{"compound": "KCr(SO4)2", "space_group": "P-3", "method": "r2SCAN+U", "constant-volume heat capacity at 50 K [J/(mol K)]": 38, "constant-volume heat capacity at 100 K [J/(mol K)]": 89, "constant-volume heat capacity at 200 K [J/(mol K)]": 154, "constant-volume heat capacity at 298 K [J/(mol K)]": 194, "constant-volume heat capacity at 600 K [J/(mol K)]": 256, "constant-volume heat capacity at 1000 K [J/(mol K)]": 281}
{"compound": "WMo3Se8", "space_group": "P-6m2", "method": "r2SCAN+rVV10", "constant-volume heat capacity at 50 K [J/(mol K)]": 59, "constant-volume heat capacity at 100 K [J/(mol K)]": 160, "constant-volume heat capacity at 200 K [J/(mol K)]": 248, "constant-volume heat capacity at 298 K [J/(mol K)]": 275, "constant-volume heat capacity at 600 K [J/(mol K)]": 293, "constant-volume heat capacity at 1000 K [J/(mol K)]": 296}
{"compound": "La₃RuAg₂", "space_group": "#10", "method": "r²SCAN", "energy above the hull (EAH) [meV per atom]": 57, "E_coh per atom [eV per atom]": 4.22, "DOS at the Fermi level [per eV per atom]": 0.81, "bare Sommerfeld coefficient [mJ/(mol K²)]": 11.52, "crystallographic density Dx [g/cc]": 7.86}
{"compound": "Hf₆NiGa₂", "space_group": "#189", "method": "PBEsol+DMFT", "γ [mJ/(mol K²)]": 23.256}
{"compound": "Y₃ZrO", "space_group": "#221", "method": "r2SCAN, quasi-harmonic to first order, at constant pressure, with the electrons' part, if any", "r2SCAN isobaric heat capacity at 300 K [J/(mol K)]": 122.5}
{"compound": "Rb₂PdC₂", "space_group": "#164", "method": "r²SCAN", "constant-volume heat capacity at 50 K [J/(mol K)]": 51.5, "constant-volume heat capacity at 100 K [J/(mol K)]": 75.0, "constant-volume heat capacity at 200 K [J/(mol K)]": 96.0, "constant-volume heat capacity at 298 K [J/(mol K)]": 105.5, "constant-volume heat capacity at 600 K [J/(mol K)]": 115.0, "constant-volume heat capacity at 1000 K [J/(mol K)]": 120.0}
{"compound": "BaGdCo₂O₅", "space_group": "#123", "method": "r²SCAN", "energy above the hull (EAH) [meV per atom]": 23, "E_coh per atom [eV per atom]": 5.62, "DOS at the Fermi level [per eV per atom]": 0.30, "bare Sommerfeld coefficient [mJ/(mol K²)]": 6.39, "crystallographic density Dx [g/cc]": 7.17}
{"compound": "Ba2CaB2S6", "space_group": "C2/m", "method": "r²SCAN", "vib. entropy (50 K) [J/(mol K)]": 45, "vib. entropy (100 K) [J/(mol K)]": 123, "vib. entropy (200 K) [J/(mol K)]": 246, "vib. entropy (298 K) [J/(mol K)]": 333, "vib. entropy (600 K) [J/(mol K)]": 506, "vib. entropy (1000 K) [J/(mol K)]": 641}
{"compound": "PdPtGe", "space_group": "#186", "method": "PBEsol+DMFT", "γ [mJ/(mol K²)]": 2.070}
{"compound": "Y6AsO12", "space_group": "R-3", "method": "r²SCAN", "vib. entropy (50 K) [J/(mol K)]": 21, "vib. entropy (100 K) [J/(mol K)]": 87, "vib. entropy (200 K) [J/(mol K)]": 245, "vib. entropy (298 K) [J/(mol K)]": 382, "vib. entropy (600 K) [J/(mol K)]": 674, "vib. entropy (1000 K) [J/(mol K)]": 908}
{"compound": "V₅Mn₃", "space_group": "#123", "method": "r²SCAN", "energy above the hull (EAH) [meV per atom]": 13, "E_coh per atom [eV per atom]": 4.29, "DOS at the Fermi level [per eV per atom]": 0.51, "bare Sommerfeld coefficient [mJ/(mol K²)]": 9.68, "crystallographic density Dx [g/cc]": 6.89}
{"compound": "Rh₂ZnB₂", "space_group": "#139", "method": "r²SCAN", "energy above the hull (EAH) [meV per atom]": 36, "E_coh per atom [eV per atom]": 5.31, "DOS at the Fermi level [per eV per atom]": 0.23, "bare Sommerfeld coefficient [mJ/(mol K²)]": 2.75, "crystallographic density Dx [g/cc]": 8.95}
{"compound": "KNi₂Te₂", "space_group": "#139", "method": "PBEsol+DMFT", "γ [mJ/(mol K²)]": 17.625}
{"compound": "Ir₂Si₃", "space_group": "#194", "method": "r²SCAN", "energy above the hull (EAH) [meV per atom]": 111, "E_coh per atom [eV per atom]": 6.22, "DOS at the Fermi level [per eV per atom]": 0.29, "bare Sommerfeld coefficient [mJ/(mol K²)]": 3.45, "crystallographic density Dx [g/cc]": 10.24, "DFT+SOC formation energy [eV per atom]": -0.561}
{"compound": "KLaTe2", "space_group": "R-3m", "method": "r2SCAN+rVV10", "constant-volume heat capacity at 50 K [J/(mol K)]": 54.8, "constant-volume heat capacity at 100 K [J/(mol K)]": 84.0, "constant-volume heat capacity at 200 K [J/(mol K)]": 95.6, "constant-volume heat capacity at 298 K [J/(mol K)]": 97.6, "constant-volume heat capacity at 600 K [J/(mol K)]": 99.2, "constant-volume heat capacity at 1000 K [J/(mol K)]": 99.6}
{"compound": "La₂PtCu₄Ga₃", "space_group": "#115", "method": "r²SCAN", "energy above the hull (EAH) [meV per atom]": 86, "E_coh per atom [eV per atom]": 4.26, "DOS at the Fermi level [per eV per atom]": 0.54, "bare Sommerfeld coefficient [mJ/(mol K²)]": 12.8, "crystallographic density Dx [g/cc]": 8.50, "DFT+SOC formation energy [eV per atom]": -0.491}
{"compound": "NbAu₂", "space_group": "#191", "system": "at 12 GPa", "method": "PBEsol+DMFT", "γ [mJ/(mol K²)]": 2.259}
{"compound": "Ca₅Te₄Se", "space_group": "#71", "method": "r2SCAN+rVV10", "vib. entropy (50 K) [J/(mol K)]": 51, "vib. entropy (100 K) [J/(mol K)]": 150, "vib. entropy (200 K) [J/(mol K)]": 297, "vib. entropy (298 K) [J/(mol K)]": 391, "vib. entropy (600 K) [J/(mol K)]": 562, "vib. entropy (1000 K) [J/(mol K)]": 688}
{"compound": "Ti₂ZnSb₃", "space_group": "#115", "method": "r²SCAN", "energy above the hull (EAH) [meV per atom]": 41, "E_coh per atom [eV per atom]": 3.45, "DOS at the Fermi level [per eV per atom]": 0.55, "bare Sommerfeld coefficient [mJ/(mol K²)]": 7.86, "crystallographic density Dx [g/cc]": 7.21, "DFT+SOC formation energy [eV per atom]": -0.371}
{"compound": "Cs₂KSnSb₂", "space_group": "#72", "method": "r2SCAN+rVV10", "energy above the hull (EAH) [meV per atom]": 50, "E_coh per atom [eV per atom]": 2.44, "DOS at the Fermi level [per eV per atom]": 0.34, "bare Sommerfeld coefficient [mJ/(mol K²)]": 4.74, "crystallographic density Dx [g/cc]": 4.33, "DFT+SOC formation energy [eV per atom]": -0.523}
{"compound": "ScPdIn₂", "space_group": "#63", "system": "(001) facet, 3.6 Å film", "method": "PBEsol+DMFT", "γ [mJ/(mol K²)]": 12.668}
{"compound": "SrMg₂P₂", "space_group": "#164", "method": "r²SCAN", "vib. entropy (50 K) [J/(mol K)]": 8.5, "vib. entropy (100 K) [J/(mol K)]": 35.5, "vib. entropy (200 K) [J/(mol K)]": 92.5, "vib. entropy (298 K) [J/(mol K)]": 135.0, "vib. entropy (600 K) [J/(mol K)]": 217.5, "vib. entropy (1000 K) [J/(mol K)]": 280.0}
{"compound": "Rb2FeF5", "space_group": "Pnma", "method": "r2SCAN+U", "constant-volume heat capacity at 50 K [J/(mol K)]": 57.6, "constant-volume heat capacity at 100 K [J/(mol K)]": 110.4, "constant-volume heat capacity at 200 K [J/(mol K)]": 158.4, "constant-volume heat capacity at 298 K [J/(mol K)]": 177.6, "constant-volume heat capacity at 600 K [J/(mol K)]": 193.6, "constant-volume heat capacity at 1000 K [J/(mol K)]": 196.8}
{"compound": "CaIrPd", "space_group": "#74", "method": "r²SCAN", "energy above the hull (EAH) [meV per atom]": 48, "E_coh per atom [eV per atom]": 5.02, "DOS at the Fermi level [per eV per atom]": 0.48, "bare Sommerfeld coefficient [mJ/(mol K²)]": 3.39, "crystallographic density Dx [g/cc]": 10.3, "DFT+SOC formation energy [eV per atom]": -0.583}
{"compound": "SiC₄.₈₈₂ glass (density 2.318 g/cm³)", "method": "r2SCAN+rVV10", "remark": "a learned potential made the glass", "vibrational entropy at 300 K [k_B per atom]": 0.995, "phonon zero-point energy [meV per atom]": 138}
{"compound": "Sr₅Sn₂P₆", "space_group": "#55", "method": "r2SCAN+rVV10", "vib. entropy (50 K) [J/(mol K)]": 48, "vib. entropy (100 K) [J/(mol K)]": 152, "vib. entropy (200 K) [J/(mol K)]": 324, "vib. entropy (298 K) [J/(mol K)]": 441, "vib. entropy (600 K) [J/(mol K)]": 659, "vib. entropy (1000 K) [J/(mol K)]": 823}
{"compound": "aluminum hafnium zirconium oxide glass (Hf/(Al+Hf+Zr) = 0.32, Zr/(Al+Hf+Zr) = 0.14)", "method": "r2SCAN+rVV10", "remark": "a learned potential made the glass", "vibrational entropy at 300 K [k_B per atom]": 1.98, "phonon zero-point energy [meV per atom]": 79.3}
{"compound": "Cu₃Sb (Cu → Fe substitution at 2 of 18 Cu sites)", "method": "r²SCAN", "(V_compound − V_elements)/V_elements [%]": -12.02, "formation enthalpy [eV/atom]": 0.1286, "energy above competing phases [eV/atom]": 0.1286}
{"compound": "half-Heusler MgCuSn", "method": "r²SCAN", "vib. entropy (50 K) [J/(mol K)]": 9.9, "vib. entropy (100 K) [J/(mol K)]": 34.5, "vib. entropy (200 K) [J/(mol K)]": 75.6, "vib. entropy (298 K) [J/(mol K)]": 103.2, "vib. entropy (600 K) [J/(mol K)]": 153.9, "vib. entropy (1000 K) [J/(mol K)]": 191.7}
{"compound": "Co₄NiPt₃", "space_group": "#8", "method": "PBEsol+DMFT", "γ [mJ/(mol K²)]": 136.08}
{"compound": "ScTa₆Ge", "space_group": "#63", "method": "PET-MAD, harmonic, on a structure that the potential relaxed and DFT didn't", "MLIP ratio of the top to the bottom of the first phonon gap (1 if gapless)": 1, "EZP (ML potential) [meV per atom]": 23.7, "harmonic lattice entropy at 298 K from ML force field phonons [J/(mol K)]": 312.0}
{"compound": "Ca2Ni4PtAs3", "space_group": "P-4m2", "method": "r²SCAN", "energy above the hull (EAH) [meV per atom]": 83, "E_coh per atom [eV per atom]": 4.35, "DOS at the Fermi level [per eV per atom]": 0.70, "bare Sommerfeld coefficient [mJ/(mol K²)]": 16.4, "crystallographic density Dx [g/cc]": 7.56, "DFT+SOC formation energy [eV per atom]": -0.641}